First-principles data

sodium barium neptunium oxide NaBa3NpO6 (space group R-3c) by r2SCAN -> volume of the conventional unit cell (hexagonal axes) 1176 Å³, number of atoms in the cell 66
CrTe (space group Fm-3m) by r2SCAN -> unit cell volume (8 atoms) 188.6 Å³, volume per atom 23.57 Å³
Ga4Sb3As (space group P-43m) by PBEsol -> volume of the conventional unit cell 217.1 Å³, number of formula units Z 1
chromium fluoride CrF3 (space group R-3c) by r²SCAN+U -> unit cell volume (hexagonal axes, 24 atoms) 278.4 Å³
holmium gold telluride Ho7Au2Te2 (space group C2/m) by r2SCAN -> unit-cell volume 1197 Å³, number of atoms in the cell 44
Co-Ni-Zn compound CoNiZn2 (space group P4/mmm) by HSE06 -> unit cell volume (4 atoms) 49.92 Å³, volume per atom 12.48 Å³
lithium calcium silver bromide LiCa2AgBr6 (space group R3) by r²SCAN+D4 -> cell volume V (hexagonal axes, 30 atoms) 854.0 Å³, volume per atom 28.47 Å³
KNaS (space group P63/mmc) by LDA (remark: doubtful: it relaxed to a cell whose proportions differ from the given one's by over 8%) -> unit cell volume (Z = 2) 137.7 Å³, volume per atom 22.94 Å³
In2SiO5 (space group P21/c) by r2SCAN -> volume of the unit cell 370.9 Å³, number of atoms in the cell 32, volume per atom 11.59 Å³
Sc-Fe-Ga compound ScFe4Ga8 (space group I4/mmm) by r2SCAN -> volume of the unit cell 374.7 Å³, number of formula units Z 2, volume per atom 14.41 Å³
BaBiLiSSe2 (space group Cmcm) by PET-OMAD-S+D3(BJ) (machine-learned potential) -> volume of the unit cell (24 atoms) 582.6 Å³
Ga2SiS (space group I-42d) by PET-OMat-S (machine-learned potential) -> volume of the unit cell (Z = 4) 356.6 Å³